Calculated properties

According to SevenNet-l3i5 (machine-learned potential), Co₃GaIn₃ (No. 166) has a volume of the unit cell (hexagonal axes) of 343.4 Å³, a number of formula units Z of 3 and a volume per atom of 16.35 Å³. According to PBE, HfSi4C5 (I-4) has a volume of the unit cell of 229.0 Å³ and a number of atoms in the cell of 20. At the r2SCAN level, Na3BiV2O8 (P-3) shows a volume of the unit cell of 209.3 Å³ and a number of formula units Z of 1. According to r2SCAN, Ti₂InH₂ (No. 139) has a volume of the unit cell (10 atoms) of 117.6 Å³. At the GFN1-xTB (tight binding) level, GeSi₅ (No. 36) shows a volume of the unit cell of 576.7 Å³ and a number of formula units Z of 4. According to r2SCAN, YTc₄Ge₂ (No. 136) has a volume of the unit cell (Z = 2) of 228.5 Å³. According to r2SCAN, Cu₂MgO₄ (No. 15) has a volume of the unit cell (Z = 4) of 311.9 Å³. According to LDA, SnSi₇C₅Ge₃ (No. 6) has a volume of the unit cell (Z = 1) of 217.0 Å³ and a volume per atom of 13.56 Å³. At the PBEsol level, lead zirconate (No. 38) shows a volume of the unit cell (Z = 2) of 143.8 Å³. At the PBEsol level, Ba2ZrTiO6 (Fm-3m) shows a volume of the unit cell of 544.6 Å³ and a number of formula units Z of 4. At the PBE level, OsPtO₄ (No. 65) shows a volume of the unit cell of 134.5 Å³ and a number of formula units Z of 2. At the HSE06 level, cubic magnesium germanide shows a volume of the unit cell (12 atoms) of 260.0 Å³ and a volume per atom of 21.66 Å³.